Simulation summary

Q: What does RPA, on RPBE's structures give for the (001) surface plane of Mg-Fe-Ir compound Mg2FeIr2 [P4/nmm]?
A: The hydrogen adsorption energy in the random phase approximation is -0.38 eV.